{"formula": "N2TiV", "sg": "R-3m", "case": "uniaxial [11-20] strain of +2.4%, laterally clamped", "xc": "PBEsol+DMFT", "electronic heat capacity coefficient γ [mJ/(mol K²)]": 10.132}
{"formula": "TiO", "sg": "Fm-3m", "xc": "PBEsol+DMFT", "electronic heat capacity coefficient γ [mJ/(mol K²)]": 4.420}
{"formula": "Al2CoFe", "sg": "P4/mmm", "xc": "PBEsol+DMFT", "electronic heat capacity coefficient γ [mJ/(mol K²)]": 13.668}
{"formula": "Co8Mo", "sg": "I4/mmm", "xc": "PBEsol+DMFT", "electronic heat capacity coefficient γ [mJ/(mol K²)]": 71.838}